Calculated properties

At the PET-OMat-S (machine-learned potential) level, W3MoO12 (space group No. 123) shows a volume of the conventional unit cell of 227.8 Å³ and a number of formula units Z of 1.